Calculated properties

crystal  space group  theory  net magnetization [Bohr magnetons per atom]
YbNbO4  C2/c  r2SCAN  0.17
BaBi₂O₄  P1, #1  r2SCAN  0.00
Cu₃Si₃B₂  R3̄m, #166  r2SCAN  0.00
Nb₃Cr₃N  Fd3̄m, #227  r2SCAN  0.10